Simulation summary

At the DFT (r2SCAN) level, Ir3Sc3Ge2Si in P-62m, #189 shows an interband contribution to ε2 at 0.5 eV of 20, an interband contribution to ε2 at 0.75 eV of 13, an interband contribution to ε2 at 1 eV of 19, an interband contribution to ε2 at 1.25 eV of 15, an interband contribution to ε2 at 1.5 eV of 16 and an interband contribution to ε2 at 2 eV of 16.

According to DFT (r2SCAN), Sc4SiSb in C2/c has a plasma energy ħω_p of 1.85 eV, an rms band velocity at the Fermi level of 1.98 ×10⁵ m/s, a ρλ of 30.2 ×10⁻¹⁶ Ω m², a lowest plasma frequency ωp of 1.39 eV, a highest plasma frequency ωp in any direction of 2.19 eV and a figure of merit ρλ along the optimal transport axis of 22.2 ×10⁻¹⁶ Ω m².

At the DFT (r2SCAN) level, tetragonal CrB in I41/amd (at 15 GPa) shows a density of states within about 0.2 eV of the Fermi energy of 0.462 states/eV per atom.

According to DFT-PBEsol, CaZnSi2N4 in I-4 has a Hill-averaged shear modulus GH of 74.71 GPa, a polycrystalline Young's modulus (Hill) of 194.2 GPa, a c11 of 314.2 GPa, a c12 of 99.73 GPa and a c13 of 143.0 GPa.

At the DFT (r2SCAN) level, Mg2Sr11Si10(001) surface in C2/m, #12 (top layer Mg, then Si and, on the other side, top layer Sr, then Sr and Si) shows a mean surface excess energy per unit area of 0.88 J/m^2 and a mean tensile surface stress τ (in-plane average) of 0.5 N/m.

At the r2SCAN+rVV10 level, a bilayer with In2Se3-down on top of tin diselenide (remark: unreliable, as it has next to no gap) shows an Eb of 12.0 meV Å⁻², a van der Waals gap of 3.48 Å and an interfacial dipole step ΔV of -0.0628 eV.

According to DFT (r2SCAN), RuMn2Si(111) surface in F-43m, #216 (top layer half a plane of Mn, then Si) has a work function of 3.71 eV.

According to DFT (r2SCAN), PdK2O2 in Immm, #71 has an electron band mass of 3.40 m0.